| formula | symmetry | case | theory | index of refraction of the film at 365 nm | film extinction coefficient at 365 nm |
|---|---|---|---|---|---|
| Pr₅GeSi₂ | I4/mcm | gap: HSE06, wavelength: 365, period: 100, width: 30, height: 150 | PBEsol, with independent particles | 2.59 | 2.58 |